{"compound": "Mg3Co2O7", "space_group": "Cmc21", "method": "r2SCAN+U", "average electron effective mass [m_e]": 1.30}
{"compound": "Cu7Ge", "space_group": "Fm-3m", "system": "interstitial C", "method": "r2SCAN", "volume occupied by a single inserted C atom [Å3]": 9.7, "Δμ_tot of the cell upon incorporation of a single C atom [μB]": 0.00}